Simulation summary

## Cu2CoF5 (space group C2/c)
PBE+U results
cell volume V (Z = 4): 395.2 Å³